First-principles data

Formula & Space group & Case & Method & Result \\
\hline
TaMn4Al4Si6 & I4/mmm & double counting: fixed, bands: pbesol, kelvin: 600 & PBEsol+DMFT at 600 K with a fixed double counting & minimum of the magnetic-ion character at the VBM and at the CBM (DMFT, 0 if gapless or if the gap is set by a wide band) 0.00 %; electronic heat capacity coefficient by DMFT 6 mJ/(mol K²) \\
Y2PdAl & P4/mmm & - & r2SCAN & E_hull 45 meV per atom; cohesive energy 4.64 eV per atom; DOS at the Fermi level 0.49 per eV per atom; band-structure Sommerfeld coefficient γ_band 4.60 mJ/(mol K²); ρ 5.74 g/cc \\
CaRh3GaSi & P-6m2 & - & r2SCAN & E_hull 13 meV per atom; cohesive energy 5.15 eV per atom; DOS at the Fermi level 0.43 per eV per atom; band-structure Sommerfeld coefficient γ_band 6.12 mJ/(mol K²); ρ 7.44 g/cc \\
hexagonal BaSnZn & P63/mmc, no. 194 & - & r2SCAN & S_vib at 50 K 24.9 J/(mol K); S_vib at 100 K 61.8 J/(mol K); S_vib at 200 K 108.6 J/(mol K); S_vib at 298 K 137.7 J/(mol K); S_vib at 600 K 189.3 J/(mol K); S_vib at 1000 K 227.4 J/(mol K) \\
FeIrCuZn & I-4m2 & - & r2SCAN & E_hull 83 meV per atom; cohesive energy 4.39 eV per atom; DOS at the Fermi level 0.47 per eV per atom; band-structure Sommerfeld coefficient γ_band 4.40 mJ/(mol K²); ρ 12.06 g/cc; ΔEf with SOC -0.091 eV per atom \\
LaNiBC & P4/nmm & - & r2SCAN & E_hull 61 meV per atom; cohesive energy 5.99 eV per atom; DOS at the Fermi level 0.24 per eV per atom; band-structure Sommerfeld coefficient γ_band 2.24 mJ/(mol K²); ρ 6.60 g/cc \\
cubic Ir2TiZn & Fm-3m, no. 225 & - & r2SCAN & E_hull 0.0 meV per atom; cohesive energy 5.90 eV per atom; DOS at the Fermi level 0.08 per eV per atom; band-structure Sommerfeld coefficient γ_band 0.72 mJ/(mol K²); ρ 14.7 g/cc; ΔEf with SOC -0.780 eV per atom \\
Nb2Cr3Mn & P63/mmc & - & r2SCAN & E_hull 134 meV per atom; cohesive energy 4.30 eV per atom; DOS at the Fermi level 0.79 per eV per atom; band-structure Sommerfeld coefficient γ_band 11.16 mJ/(mol K²); ρ 7.85 g/cc \\
tetragonal In5Ni2Zr & I4/mmm, no. 139 & - & PBEsol+DMFT & Sommerfeld parameter γ 8.088 mJ/(mol K²) \\
tetragonal In4PtRh3 & I4/mmm, no. 139 & - & r2SCAN & E_hull 49 meV per atom; cohesive energy 4.44 eV per atom; DOS at the Fermi level 0.45 per eV per atom; band-structure Sommerfeld coefficient γ_band 8.40 mJ/(mol K²); ρ 11.93 g/cc; ΔEf with SOC -0.483 eV per atom \\
Heusler Ag2CeIn & - & - & r2SCAN & cohesive energy 3.39 eV per atom; DOS at the Fermi level 0.43 per eV per atom; band-structure Sommerfeld coefficient γ_band 4.08 mJ/(mol K²); ρ 8.60 g/cc \\
rhombohedral MoS6V2 & R-3, no. 148 & - & PBEsol+DMFT & Sommerfeld parameter γ 19.980 mJ/(mol K²) \\